Sb2OS2 in P21/m
functional: optB86b-vdW
magnetic moment per formula unit: 0.00 μB

AlIr4Fe3 in P-3m1, No. 164
functional: r²SCAN
total magnetic moment: 1.64 μB/formula unit

MnFe7 in Pmmm, No. 47
functional: OFR2
total magnetic moment: 17.64 μB/formula unit

MnZnO2 in P-4m2
functional: HISS
remark: other calculations of this phase find no net moment
net moment: 5.0 μB/formula unit

ZnPd4Co4 in I4/mmm, No. 139
functional: r²SCAN
remark: the magnetic order is undecided
magnetic moment: 0.00 μB per formula unit

CuNiPt in P3m1, No. 156
functional: GGA-PBEsol
remark: another spin order may be lower
total magnetic moment: 0.59 μB/formula unit

Nb5Mn4Co in P4/mmm
functional: r²SCAN
remark: another spin order may be lower
magnetic moment: 1.75 μB per formula unit

NbSc in Pm-3m, No. 221
functional: r²SCAN
magnetic moment per formula unit: 0.00 μB